crystal & symmetry & functional & remark & result \\
\hline
monoclinic intermetallic FeZn6 & C2/m & r²SCAN & - & net magnetic moment 2.21 μB/formula unit \\
tetragonal intermetallic Fe2Ni12InGa & I4/mmm & PBEsol & another spin order may be lower & magnetic moment 10.97 μB/formula unit \\
BaMg2Cd6 & R-3m & r²SCAN & - & magnetic moment 0.00 μB per formula unit \\
B2 TmMg & - & LDA & other calculations of this phase find no net moment & net magnetic moment per formula unit 1.14 μB \\
rhombohedral CaCu3SiGe3O12 & R-3 & B3LYP & another spin order may be lower & total magnetic moment per formula unit 3.0 μB \\
hexagonal terbium copper germanide TbCuGe & P63mc & r²SCAN & 4f moments left out & magnetic moment 0.00 μB per formula unit \\
triclinic CsNaFe9(PO4)6F2 & P-1 & r2SCAN+U & - & net magnetic moment 0.00 μB per formula unit \\
orthorhombic Rh2CoNiTi2Al2 & Cmmm & LDA & doubtful & magnetic moment per formula unit 0.00 μB \\
CsSr6Nb16O32 & Pmm2 & r²SCAN & - & total spin moment per formula unit 0.00 μB \\
monoclinic hafnium titanium niobium carbide Hf2TiNb4C5 & C2/m & r²SCAN & - & net moment 0.00 μB per formula unit \\
Cu2SeO6 & P-1 & r2SCAN+U & - & magnetic moment 1.00 μB per formula unit \\
orthorhombic holmium lutetium ruthenium silicide Ho2LuRu2Si3 & Cmcm & r²SCAN & 4f moments left out & total magnetic moment 0.00 μB per formula unit \\
hexagonal nickel platinum gallium antimonide NiPt2GaSb2 & P63/mmc & r²SCAN & - & net moment 0.00 μB per formula unit \\
orthorhombic sodium gold germanide NaAuGe & Imm2 & r²SCAN & - & net moment per formula unit 0.00 μB \\
rhombohedral BiI3 & R-3 & r2SCAN+D4 & - & magnetic moment 0.00 μB per formula unit \\
rhombohedral Sr6YAl(BO3)6 & R-3 & r²SCAN & - & magnetic moment per formula unit 0.00 μB \\
rhombohedral lithium iron gallium oxide Li4Fe3GaO8 & R-3m & r2SCANh & - & net moment 15.00 μB per formula unit \\
CeNiAs & P63/mmc & WC & - & magnetic moment 0.00 μB/formula unit \\
orthorhombic intermetallic La2Pd3Sn5 & Ibam & r²SCAN & - & magnetic moment 0.00 μB/formula unit \\
cubic intermetallic MnFeCoSn & F-43m & LDA & another spin order may be lower & net moment per formula unit 4.13 μB \\
LaSiI & P-3m1 & r²SCAN & - & magnetic moment 0.00 μB per formula unit \\
monoclinic Cu3NCl2I & Pm & PBEsol+SOC & another spin order may be lower & magnetic moment 0.83 μB/formula unit \\
orthorhombic intermetallic MnFeRu2 & Pmm2 & r²SCAN & - & total spin moment 0.00 μB per formula unit \\
FeNi6Cu & P-6m2 & r²SCAN & - & total magnetic moment 7.11 μB/formula unit \\
tetragonal CuRh2O4 & - & r2SCAN+U & - & total spin moment 1.00 μB per formula unit \\
tetragonal calcium beryllium fluoride CaBeF4 & I41/amd & HSE06 & - & net moment per formula unit 0.00 μB \\
trigonal lead nickel fluoride PbNi2F6 & P-31m & WC & other calculations of this phase find no net moment & total spin moment 4.00 μB per formula unit \\
half-Heusler TiPdGe & - & r²SCAN & - & total magnetic moment per formula unit 0.00 μB \\
monoclinic sodium vanadium oxide NaV3O8 & P21/m & r²SCAN & - & magnetic moment 0.00 μB per formula unit \\
tetragonal rubidium nickel fluoride Rb2NiF5 & P4/mmm & r²SCAN & the magnetic order is undecided & total spin moment per formula unit 0.00 μB \\
FePt & Pm-3m & LDA (VWN) & not the ground state & net magnetic moment 3.38 μB per formula unit \\
AuSbS2 & P3121 & r²SCAN & - & magnetic moment 0.00 μB/formula unit \\